## Br1 I1 Pb1 (Pnma, No. 62), I$_\text{i}$ defect
r2SCAN+rVV10 with HSE06 band edges results
remark: further charges may be stable
(2+/3+) triple donor level above the valence band: 0.09 eV
(2+/3+) triple donor level below the conduction band: 3.17 eV
(+/2+) double donor level above the valence band: 0.37 eV
(+/2+) double donor level below the conduction band: 2.88 eV
(-/+) transition level above the valence band: 1.96 eV
(-/+) transition level below the conduction band: 1.29 eV

## H3 N1 O6 Sr2 (P$\bar{6}$2m, No. 189), V$_\text{Sr}$ defect
r2SCAN with HSE06 band edges results
(2-/-) double acceptor level above the valence band: 2.39 eV
(2-/-) double acceptor level below the conduction band: 2.36 eV

## c-Si, (Cl$_\text{i}$ + Sn$_\text{Si}$) complex
HSE06 results
remark: at or just beyond a band edge in HSE06
(-/0) acceptor level above the valence band: 1.23 eV
(-/0) acceptor level below the conduction band: -0.08 eV

## B1 Ba1 F2 Ga1 O3 (P6$_{3}$/m, No. 176), Be$_\text{B}$ defect
r2SCAN with HSE06 band edges results
(-/0) acceptor level above the valence band: 2.22 eV
(-/0) acceptor level below the conduction band: 4.99 eV

## InGaN2 (Pmc21), interstitial Ga
HSE06 results
remark: further charges may be stable
(2+/3+) triple donor level above the valence band: 1.49 eV
(2+/3+) triple donor level below the conduction band: 0.10 eV
(+/2+) double donor level above the valence band: 1.54 eV
(+/2+) double donor level below the conduction band: 0.05 eV
(0/+) donor level above the valence band: 1.57 eV
(0/+) donor level below the conduction band: 0.01 eV

## orthorhombic LaYO3 (Pnma), Mg on La's site
HSE06 results
(-/+) transition level above the valence band: 1.02 eV
(-/+) transition level below the conduction band: 5.31 eV

## Al2 Ca1 Te4 (P4/nbm, No. 125), V$_\text{Ca}$ defect
r2SCAN+rVV10 with HSE06 band edges results
(0/+) donor level above the valence band: 0.09 eV
(0/+) donor level below the conduction band: 1.88 eV
(2-/0) transition level above the valence band: 0.40 eV
(2-/0) transition level below the conduction band: 1.58 eV

## wurtzite ZnO (P63mc), Ag on Zn's site next to N on O's site
HSE06 results
(2+/3+) triple donor level above the valence band: 0.27 eV
(2+/3+) triple donor level below the conduction band: 2.26 eV
(0/2+) transition level above the valence band: 0.95 eV
(0/2+) transition level below the conduction band: 1.58 eV
(-/0) acceptor level above the valence band: 1.27 eV
(-/0) acceptor level below the conduction band: 1.26 eV

## F6 Na3 Sc1 (P2$_{1}$/c, No. 14), F$_\text{i}$ defect
r2SCAN with HSE06 band edges results
(0/+) donor level above the valence band: 1.17 eV
(0/+) donor level below the conduction band: 8.16 eV
(-/0) acceptor level above the valence band: 2.57 eV
(-/0) acceptor level below the conduction band: 6.76 eV

## H1 K1 O8 P2 Zr1 (P2/c, No. 13), V$_\text{K}$ defect, Wyckoff position 2e at (0, 0.02, 0.25)
HSE06 results
remark: further charges may be stable
(-/0) acceptor level above the valence band: 0.85 eV
(-/0) acceptor level below the conduction band: 5.33 eV

## As2 O8 Sr1 Zn2 (P2$_{1}$/c, No. 14), N$_\text{O}$ defect, Wyckoff position 4e at (0.28, 0.63, 0.0)
HSE06 results
(0/+) donor level above the valence band: 1.16 eV
(0/+) donor level below the conduction band: 3.91 eV
(-/0) acceptor level above the valence band: 2.92 eV
(-/0) acceptor level below the conduction band: 2.16 eV

## alpha-GaN, (Mg$_\text{Ga}$ + B$_\text{Ga}$) complex
HSE06 results
(-/0) acceptor level above the valence band: 0.59 eV
(-/0) acceptor level below the conduction band: 2.61 eV

## Ge-I, Te$_\text{Ge}$ defect
r2SCAN with HSE06 band edges results
(+/2+) double donor level above the valence band: 0.41 eV
(+/2+) double donor level below the conduction band: 0.35 eV
(0/+) donor level above the valence band: 0.74 eV
(0/+) donor level below the conduction band: 0.03 eV
lab value: Ge (Fd-3m): defect level below the conduction band = 0.3 eV (for Te, double donor, second ionization), defect level below the conduction band = 0.3 eV (for Te, double donor, deeper level), defect level below the conduction band = 0.3 eV (for Te, 300 K, donor), defect level below the conduction band = 0.1 eV (for Te, donor)

## N4 Sr3 W1 (Pmn2$_{1}$, No. 31), O$_\text{N}$ defect, on the 4b lattice site at 0.2, 0.69, 0.55
HSE06 results
(-/+) transition level above the valence band: 2.62 eV
(-/+) transition level below the conduction band: 0.51 eV

## AgCu2PS4 (Pmn21), Cu vacancy
HSE06 results
(-/0) acceptor level above the valence band: 0.11 eV
(-/0) acceptor level below the conduction band: 2.31 eV

## kieserite (MgSO$_{4}$·H$_{2}$O), Li$_\text{Mg}$ defect
r2SCAN with HSE06 band edges results
remark: further charges may be stable
(-/0) acceptor level above the valence band: 2.02 eV
(-/0) acceptor level below the conduction band: 5.65 eV

## Al4 C1 O4 (Cmc2$_{1}$, No. 36), V$_\text{Al}$ defect, on the 8b lattice site at 0.23, 0.34, 0.79
HSE06 results
remark: further charges may be stable
(2+/3+) triple donor level above the valence band: 0.62 eV
(2+/3+) triple donor level below the conduction band: 4.56 eV
(+/2+) double donor level above the valence band: 1.27 eV
(+/2+) double donor level below the conduction band: 3.92 eV
(2-/+) transition level above the valence band: 2.38 eV
(2-/+) transition level below the conduction band: 2.80 eV

## Ga2 Se1 Si1 (I$\bar{4}$2d, No. 122), Si$_\text{i}$ defect
r2SCAN with HSE06 band edges results
(2-/-) double acceptor level above the valence band: 1.26 eV
(2-/-) double acceptor level below the conduction band: 0.49 eV

## Ag3 S4 Ta1 (P$\bar{4}$3m, No. 215), Ni$_\text{Ta}$ defect
HSE06 results
(-/0) acceptor level above the valence band: 0.70 eV
(-/0) acceptor level below the conduction band: 2.08 eV
(2-/-) double acceptor level above the valence band: 2.03 eV
(2-/-) double acceptor level below the conduction band: 0.75 eV
(3-/2-) triple acceptor level above the valence band: 2.56 eV
(3-/2-) triple acceptor level below the conduction band: 0.22 eV

## Ba3 P2 Se8 (P2$_{1}$/c, No. 14), Se$_\text{i}$ defect
DD-RSH-CAM results
(0/2+) transition level above the valence band: 0.68 eV
(0/2+) transition level below the conduction band: 1.77 eV
(2-/0) transition level above the valence band: 2.00 eV
(2-/0) transition level below the conduction band: 0.45 eV

## a-La$_{2}$Si$_{2}$O$_{7}$, Cl$_\text{O}$ defect, site-averaged
HSE06 results
remark: this method failed its lab check; a learned potential made the glass; the carrier often lies away from the defect
(0/+) donor level above the valence band: 4.99 eV
(0/+) donor level below the conduction band: 0.84 eV
(-/0) acceptor level above the valence band: 4.03 eV
(-/0) acceptor level below the conduction band: 1.80 eV
(-/+) transition level above the valence band: 4.51 eV
(-/+) transition level below the conduction band: 1.32 eV

## Cs1 Se3 Te1 (P2$_{1}$/c, No. 14), H$_\text{i}$ defect
DD-RSH-CAM results
(-/+) transition level above the valence band: 0.59 eV
(-/+) transition level below the conduction band: 0.90 eV

## C$_{11}$H$_{10}$O$_{3}$ (P2$_{1}$, No. 4), Cl$_\text{O}$ defect, site at 0.13 0.5 0.02, multiplicity 2, Wyckoff letter a
r2SCAN+rVV10 with HSE06 band edges results
(0/+) donor level above the valence band: 0.40 eV
(0/+) donor level below the conduction band: 2.25 eV
(-/0) acceptor level above the valence band: 2.52 eV
(-/0) acceptor level below the conduction band: 0.13 eV

## scheelite-type SrMoO$_{4}$ (I4$_{1}$/a, No. 88), Mo$_\text{i}$ defect
r2SCAN with HSE06 band edges results
remark: further charges may be stable
(0/+) donor level above the valence band: 3.87 eV
(0/+) donor level below the conduction band: 1.38 eV